According to DFT (r2SCAN), Pu2H5 [I41/amd, No. 141] has a total spin moment of 0.00 μB per formula unit. At the DFT (r2SCAN) level, CrB-type HfAl [Cmcm] shows a total spin moment of 0.00 μB per formula unit.